crystal; symmetry; method; calculated bandgap [eV]
C₇H₆N₂O₈; C2, no. 5; HSE06+D3(BJ); 3.35